Computed values

Crystal & Space group & Theory & Electron-phonon interaction constant λ \\
\hline
Ti$_{2}$V$_{3}$C$_{5}$ & C2/m & linear response in r2SCAN & 0.62 \\
ZrNb$_{2}$C$_{3}$ & P$\bar{3}$m1 & linear response in r2SCAN & 0.71 \\